DFT results

| formula | symmetry | case | method | result |
|---|---|---|---|---|
| orthorhombic AuLa₂ (001) | #62 | 18.8 Å slab | DFT (PBEsol) | density of states within about 0.2 eV of the Fermi level 1.106 states/eV per atom |
| hexagonal V₃CN₂ | #194 | - | DFT (r2SCAN) | volume 8.8 Å³/atom |
| VNi4Al | C2/m | - | DFT (r2SCAN) | elastic constant (C11) 377 GPa; elastic constant (C12) 120 GPa; elastic constant (C13) 145 GPa; elastic constant (C22) 311 GPa; elastic constant (C23) 182 GPa; elastic constant (C33) 314 GPa |
| tetragonal Zn₄MnHf₅ | #123 | - | DFT (r2SCAN) | plasma energy 2.5 eV; root mean square Fermi speed 0.38 ×10⁶ m/s; coupling weighted logarithmic mean phonon energy 14 meV; coupling weighted root mean square phonon energy 18 meV; lambda times mean square phonon energy 51 meV²; phonon energy below which half of lambda lies 14 meV |
| B2 AlRh | #221 | +2% (111) biaxial strain, out-of-plane dimension fixed | PET-OMat-S (machine-learned potential) | energy relative to the unstrained cell 14.39 meV/atom; mean in-plane stress, positive in tension 8.085 GPa |
| orthorhombic MgAgLiF₄ | #74 | - | DFT (r2SCAN) | electron density of states mass 0.66 m_e; effective density of conduction states at 300 K 1.4e+19 per cm³; distance to the next conduction band 4.08 eV; hole mass 16 m_e; hole density of states mass 13 m_e; effective density of valence states at 300 K 1.1e+21 per cm³ |
| orthorhombic CuZr₂Si₄ | #63 | - | DFT (r2SCAN) | formation energy -0.60 eV/atom |
| tetragonal V₂MnK₂O₇ | #113 | - | HSE06, on the structure from r²SCAN+U, of the electrons alone, at long wavelengths | birefringence 0.158; refractive index 1.699 |